| Crystal | Symmetry | Theory | Remark | Result |
|---|---|---|---|---|
| Sc2Mn5 | Cm | r2SCAN | - | volume of the conventional unit cell (Z = 2) 235.3 Å³; volume per atom 16.81 Å³ |
| LaAgNb4O12 | Pm | r2SCAN | - | volume of the conventional unit cell 244.3 Å³; number of formula units Z 1 |
| HT-clinoenstatite MgSiO3 | - | PET-MAD-S 1.6 (machine-learned potential) | - | volume of the conventional unit cell (Z = 8) 430.5 Å³ |
| CoCu | Pmmn | PET-OMat-S (machine-learned potential) | - | volume of the conventional unit cell (Z = 2) 45.34 Å³; volume per atom 11.34 Å³ |
| TiOs2Ge | Fm-3m | LDA | - | volume of the conventional unit cell 220.2 Å³; number of atoms in the cell 16 |
| CsPtTl | Pnma | PBE | - | volume of the conventional unit cell 374.5 Å³; number of formula units Z 4 |
| Hf2ZrTiN4 | Cmmm | PET-OMAD-S (machine-learned potential) | - | volume of the conventional unit cell 175.6 Å³; number of formula units Z 2; volume per atom 10.98 Å³ |
| ordered Al0.6Ga0.4N | I-4m2 | r2SCAN | - | volume of the conventional unit cell (20 atoms) 216.2 Å³; volume per atom 10.81 Å³ |
| Nb36PdGa17C18 | P-6m2 | r2SCAN | - | volume of the conventional unit cell 1043 Å³; number of atoms in the cell 72; volume per atom 14.48 Å³ |
| Bi3AsSe2 | C2/c | PET-OMat-S (machine-learned potential) | doubtful: it relaxed to a cell whose proportions differ from the given one's by over 8% | volume of the conventional unit cell (24 atoms) 675.0 Å³; volume per atom 28.12 Å³ |
| Pb6CdSnSe8 | P2/m | PBEsol | - | volume of the conventional unit cell 435.2 Å³; number of atoms in the cell 16; volume per atom 27.20 Å³ |
| In2Ga2AlP5 | Imm2 | PET-OMAD-S (machine-learned potential) | - | volume of the conventional unit cell 443.1 Å³; number of formula units Z 2; volume per atom 22.15 Å³ |